DFT results

[PBE0] CoTiCl6 [R-3] (remark: another spin order may be lower): magnetic moment = 3.00 μB/formula unit
[r2SCAN+rVV10] MnPtNi4 [Cmmm]: total spin moment = 7.01 μB/formula unit
[DFT-PBE] NiVAsO6 [Cc] (remark: another spin order may be lower): magnetic moment = 2.00 μB per formula unit
[r2SCAN+U+rVV10] CrV(P2O7)2 [P1] (remark: the magnetic order is undecided): magnetic moment per formula unit = 3.0 μB